DFT results

BaYAgSe2S (space group Cmcm) by r²SCAN+rVV10 -> ΔHf -1.87 eV per atom
Co2V2O5(SeO3)2 (space group P21/m) by DFT-HSE06 -> high-frequency dielectric constant ε∞ 3.98, refractive index 2.00, optical birefringence 0.223, sub-bandgap reflectance 0.110, αe 26.4 Å³ per formula unit
BaLa14Y (space group Amm2) by DFT-r2SCAN -> mean atoms-in-molecules (AIM) charge on Ba 0.47 e, mean atoms-in-molecules (AIM) charge on La -0.03 e, mean atoms-in-molecules (AIM) charge on Y 0.02 e
BaGa2B2Se7 (space group R32) by MACE-MPA-0 (machine-learned potential) -> min. optical phonon freq. at Γ (imag. as negative) -86.37 cm^-1
ordered Ba0.8Sr0.2O (space group I4/m), under +1.12% shear between [110] and [001] by AK13 -> mean high-frequency relative permittivity 3.647, directionally averaged long-wavelength refractive index 1.910
ThB2O5 (space group C2/c) by r²SCAN shifted to the HSE06 gap -> refractive index in the long-wavelength limit 1.73, high-frequency dielectric constant ε∞ 2.98, refractive index at a wavelength of 589 nm 1.74, long-wavelength birefringence 0.054, refractive-index anisotropy at 589 nm 0.055, Abbe's number 61; vs measured: ThB2O5 (phase not stated): refractive index 1.72 (at 589 nm, least principal value)
KMgP (space group P4/nmm), 600 K by DFT-r2SCAN -> 100 × F_cubic/F_harmonic at classical thermal displacements 26, percentage share of four-phonon interactions in the scattering of heat-conducting phonons 16, coherence contribution to lattice thermal conductivity in percent 6
CdAs2 (space group I4122) by r²SCAN+rVV10 -> phonon free energy at 50 K 26 meV atom⁻¹, phonon free energy at 100 K 20 meV atom⁻¹, phonon free energy at 200 K -4 meV atom⁻¹, phonon free energy at 298 K -40 meV atom⁻¹, phonon free energy at 600 K -191 meV atom⁻¹, phonon free energy at 1000 K -451 meV atom⁻¹
Sc2Mg3Cu4 (space group P-3m1) by DFT-r2SCAN -> real relative permittivity (n² − k²) at 633 nm -8.0, ε″(633 nm) 11
Sr2Ir2Sn (space group C2/c) by DFT-r2SCAN -> stiffness matrix element C11 142 GPa, stiffness matrix element C12 52.3 GPa, stiffness matrix element C13 72.1 GPa, stiffness matrix element C22 97.0 GPa, stiffness matrix element C23 52.1 GPa, stiffness matrix element C33 136 GPa
KCr3S5 (space group C2/m), 600 K by DFT-r2SCAN -> phonon frequency below which 50% of the heat is carried 72 cm^-1, phonon frequency below which 90% of the heat is carried 182 cm^-1
Ba2AlNbO6 (space group Fm-3m) by DFT-PBEsol -> min. optical phonon freq. at Γ (imag. as negative) 134.7 cm^-1, mean high-frequency relative permittivity 4.944, directionally averaged long-wavelength refractive index 2.224, ne − no 0.000
trigonal MgCl2 (0001) on top of hexagonal InN (0001)A by r²SCAN+rVV10 -> ideal work of separation 0.0700 J/m², shortest film–substrate distance 2.08 angstrom
La2AgAu (space group Pm) by DFT-r2SCAN -> ρλ along the worst axis 20.7 ×10⁻¹⁶ Ω m²
RbYI4 (space group C2/c) by r²SCAN+rVV10 -> Y–I nearest-neighbor distance 2.95 angstrom, Rb–I nearest-neighbor distance 3.57 angstrom
Hf3Cu (space group Pm-3n) by DFT-r2SCAN -> calculated band gap with SOC 0.00 eV